Calculated properties

r2SCAN+rVV10 run on non-crystalline As–Sb–Te (20 at.% As, 27 at.% Sb and 53 at.% Te) (remark: a learned potential made the glass; this method failed its lab check; its conductivities tend to be low) finished: κAF at 100 K = 0.137 W/m·K, κAF at 150 K = 0.142 W/m·K, κAF at 200 K = 0.144 W/m·K, κAF at 250 K = 0.145 W/m·K, κAF at 400 K = 0.146 W/m·K, κAF at 500 K = 0.146 W/m·K
r2SCAN+rVV10 run on non-crystalline TiNbTeOx (Ti:Nb:Te = 71:9:20) (remark: a learned potential made the glass; this method failed its lab check; its conductivities tend to be low) finished: κAF at 600 K = 1.08 W/m·K
r2SCAN+rVV10 run on non-crystalline Si-Ca-O-N (cation ratio Si:Ca = 87:13, N/(N+O) = 0.43) (remark: a learned potential made the glass; this method failed its lab check; its conductivities tend to be low) finished: κAF at 600 K = 1.24 W/m·K
r2SCAN+rVV10 run on non-crystalline Sn–As–Sb–Se (15 at.% Sn, 20 at.% As, 35 at.% Sb and 30 at.% Se) (remark: a learned potential made the glass; this method failed its lab check; its conductivities tend to be low) finished: κAF at 100 K = 0.161 W/m·K, κAF at 150 K = 0.169 W/m·K, κAF at 200 K = 0.173 W/m·K, κAF at 250 K = 0.174 W/m·K, κAF at 400 K = 0.176 W/m·K, κAF at 500 K = 0.177 W/m·K
r2SCAN+rVV10 run on non-crystalline Ga–Ge–Te (8 at.% Ga, 25 at.% Ge and 67 at.% Te) (remark: a learned potential made the glass; this method failed its lab check; its conductivities tend to be low) finished: κAF at 100 K = 0.127 W/m·K, κAF at 150 K = 0.131 W/m·K, κAF at 200 K = 0.133 W/m·K, κAF at 250 K = 0.134 W/m·K, κAF at 400 K = 0.135 W/m·K, κAF at 500 K = 0.135 W/m·K
r2SCAN+rVV10 run on non-crystalline zinc gallium indium oxide (Zn0.41Ga0.32In0.27O1.295) (remark: a learned potential made the glass; this method failed its lab check; its conductivities tend to be low) finished: κAF at 100 K = 0.459 W/m·K, κAF at 150 K = 0.589 W/m·K, κAF at 200 K = 0.675 W/m·K, κAF at 250 K = 0.732 W/m·K, κAF at 400 K = 0.819 W/m·K, κAF at 500 K = 0.845 W/m·K
r2SCAN+rVV10 run on non-crystalline Si3C7 (density 2.770 g/cm³) (remark: a learned potential made the glass; this method failed its lab check; its conductivities tend to be low) finished: κAF at 600 K = 1.47 W/m·K
r2SCAN+rVV10 run on non-crystalline indium zinc tin oxide (In0.36Zn0.36Sn0.28O1.46) (remark: a learned potential made the glass; this method failed its lab check; its conductivities tend to be low) finished: κAF at 100 K = 0.444 W/m·K, κAF at 150 K = 0.579 W/m·K, κAF at 200 K = 0.671 W/m·K, κAF at 250 K = 0.734 W/m·K, κAF at 400 K = 0.830 W/m·K, κAF at 500 K = 0.858 W/m·K
r2SCAN+rVV10 run on non-crystalline HfTiTaOx (Hf:Ti:Ta = 42:31:27) (remark: a learned potential made the glass; this method failed its lab check; its conductivities tend to be low) finished: κAF at 600 K = 1.00 W/m·K
r2SCAN+rVV10 run on non-crystalline SnZnGaOx (Sn:Zn:Ga = 41:39:20) (remark: a learned potential made the glass; this method failed its lab check; its conductivities tend to be low) finished: κAF at 600 K = 0.920 W/m·K
r2SCAN+rVV10 run on non-crystalline Si0.176B0.147C0.676:H (32 at.% H, density 2.359 g/cm³) (remark: a learned potential made the glass; this method failed its lab check; its conductivities tend to be low) finished: κAF at 100 K = 0.381 W/m·K, κAF at 150 K = 0.609 W/m·K, κAF at 200 K = 0.791 W/m·K, κAF at 250 K = 0.932 W/m·K, κAF at 400 K = 1.19 W/m·K, κAF at 500 K = 1.28 W/m·K
r2SCAN+rVV10 run on non-crystalline HfLuOx (Hf:Lu = 53:47) (remark: a learned potential made the glass; this method failed its lab check; its conductivities tend to be low) finished: κAF at 100 K = 0.399 W/m·K, κAF at 150 K = 0.536 W/m·K, κAF at 200 K = 0.639 W/m·K, κAF at 250 K = 0.713 W/m·K, κAF at 400 K = 0.830 W/m·K, κAF at 500 K = 0.865 W/m·K
r2SCAN+rVV10 run on non-crystalline HfMgOx (Hf:Mg = 94:6) (remark: a learned potential made the glass; this method failed its lab check; its conductivities tend to be low) finished: κAF at 600 K = 0.991 W/m·K
r2SCAN+rVV10 run on amorphous Zn42Sn31Ga22In5 oxide (remark: a learned potential made the glass; this method failed its lab check; its conductivities tend to be low) finished: κAF at 600 K = 0.936 W/m·K
r2SCAN+rVV10 run on non-crystalline Al-O-N (N/(N+O) = 0.47) (remark: a learned potential made the glass; this method failed its lab check; its conductivities tend to be low) finished: κAF at 100 K = 0.574 W/m·K, κAF at 150 K = 0.935 W/m·K, κAF at 200 K = 1.21 W/m·K, κAF at 250 K = 1.42 W/m·K, κAF at 400 K = 1.77 W/m·K, κAF at 500 K = 1.88 W/m·K
r2SCAN+rVV10 run on non-crystalline Si0.108B0.311C0.581:H (26 at.% H, density 2.093 g/cm³) (remark: a learned potential made the glass; this method failed its lab check; its conductivities tend to be low) finished: κAF at 600 K = 1.34 W/m·K
r2SCAN+rVV10 run on non-crystalline Ga–Te–Se (13 at.% Ga, 69 at.% Te and 18 at.% Se) (remark: a learned potential made the glass; this method failed its lab check; its conductivities tend to be low) finished: κAF at 600 K = 0.140 W/m·K
r2SCAN+rVV10 run on non-crystalline SiC (atomic ratio Si:C = 62:38, density 2.430 g/cm³) (remark: a learned potential made the glass; this method failed its lab check; its conductivities tend to be low) finished: κAF at 100 K = 0.412 W/m·K, κAF at 150 K = 0.616 W/m·K, κAF at 200 K = 0.748 W/m·K, κAF at 250 K = 0.833 W/m·K, κAF at 400 K = 0.955 W/m·K, κAF at 500 K = 0.990 W/m·K
r2SCAN+rVV10 run on non-crystalline Sn–As–Sb–Te (15 at.% Sn, 50 at.% As, 5 at.% Sb and 30 at.% Te) (remark: a learned potential made the glass; this method failed its lab check; its conductivities tend to be low) finished: κAF at 100 K = 0.153 W/m·K, κAF at 150 K = 0.160 W/m·K, κAF at 200 K = 0.163 W/m·K, κAF at 250 K = 0.164 W/m·K, κAF at 400 K = 0.165 W/m·K, κAF at 500 K = 0.166 W/m·K
r2SCAN+rVV10 run on non-crystalline B:H (32 at.% H, density 1.469 g/cm³) (remark: a learned potential made the glass; this method failed its lab check; its conductivities tend to be low) finished: κAF at 100 K = 0.200 W/m·K, κAF at 150 K = 0.285 W/m·K, κAF at 200 K = 0.363 W/m·K, κAF at 250 K = 0.431 W/m·K, κAF at 400 K = 0.571 W/m·K, κAF at 500 K = 0.624 W/m·K
r2SCAN+rVV10 run on non-crystalline Si0.437C0.563:H (29 at.% H, density 1.736 g/cm³) (remark: a learned potential made the glass; this method failed its lab check; its conductivities tend to be low) finished: κAF at 100 K = 0.253 W/m·K, κAF at 150 K = 0.375 W/m·K, κAF at 200 K = 0.466 W/m·K, κAF at 250 K = 0.531 W/m·K, κAF at 400 K = 0.641 W/m·K, κAF at 500 K = 0.677 W/m·K
r2SCAN+rVV10 run on non-crystalline In–Ge–Se (19 at.% In, 47 at.% Ge and 34 at.% Se) (remark: a learned potential made the glass; this method failed its lab check; its conductivities tend to be low) finished: κAF at 600 K = 0.242 W/m·K
r2SCAN+rVV10 run on non-crystalline AlHfSiOx (Al:Hf:Si = 40:30:30) (remark: a learned potential made the glass; this method failed its lab check; its conductivities tend to be low) finished: κAF at 100 K = 0.359 W/m·K, κAF at 150 K = 0.515 W/m·K, κAF at 200 K = 0.634 W/m·K, κAF at 250 K = 0.723 W/m·K, κAF at 400 K = 0.880 W/m·K, κAF at 500 K = 0.933 W/m·K
r2SCAN+rVV10 run on non-crystalline Ge–As–S (12 at.% Ge, 7 at.% As and 81 at.% S) (remark: a learned potential made the glass; this method failed its lab check; its conductivities tend to be low) finished: κAF at 600 K = 0.171 W/m·K
r2SCAN+rVV10 run on non-crystalline Si–Te (45 at.% Si and 55 at.% Te) (remark: a learned potential made the glass; this method failed its lab check; its conductivities tend to be low) finished: κAF at 600 K = 0.134 W/m·K
r2SCAN+rVV10 run on non-crystalline SnAlInOx (Sn:Al:In = 68:18:14) (remark: a learned potential made the glass; this method failed its lab check; its conductivities tend to be low) finished: κAF at 600 K = 0.935 W/m·K